At the GGA-PBEsol level, α-aluminium fluoride (space group No. 167) (at the lattice parameters of GaF₃) shows a theoretical band gap of 7.32 eV. In experiments on unstrained AlF3 (R-3c), the band gap is 11.0 eV (approximate value). According to r2SCAN meta-GGA, a CoNiSi₂(010) slab (space group No. 26) (11.6 Å thick layer) has a work function of 4.16 eV. According to DFT-LDA, delafossite CuInO2 (space group R-3m) (at 6 GPa) has a lowest optical phonon at the zone centre (negative if imaginary) of 118.6 cm⁻¹. At the r2SCAN meta-GGA level, Sc₄B₃C (space group No. 63) shows a ratio of the middle to the lowest plasma frequency of 10.9. At the r2SCAN meta-GGA level, stannite Cu₂CdSnTe₄ shows a theoretical smallest direct gap of 0.161 eV. According to GGA-PBE, La₃Nd₂Sb₃ (space group No. 193) has a density of 6.91 g/cm³, an energy above competing phases of 5 meV/atom and a states at Fermi level of 1.17 per eV per atom. According to DFT-LDA, rock-salt CaSe (space group Fm-3m) has a theoretical band gap of 1.81 eV. As measured, it has a band gap of 3.85 eV (NaCl structure, 2 K, indirect, X-Gamma). At the r2SCAN, from the elastic constants level, Eu₃MgSi₂O₈ (space group No. 15) shows a longitudinal sound speed of a polycrystal of 5.62 km/s, a shear sound speed of a polycrystal of 3.16 km/s and a Debye temperature from the elastic constants of 445 K.